Simulation summary

Ca2YPt in Amm2, No. 38 by r²SCAN -> bulk modulus B0 36 GPa